Calculated properties

formula  symmetry  functional  cell volume (3 atoms) [Å³]
Pt1 Sr1 Zn1  P-6m2, #187  PET-OMAD-S (machine-learned potential)  68.62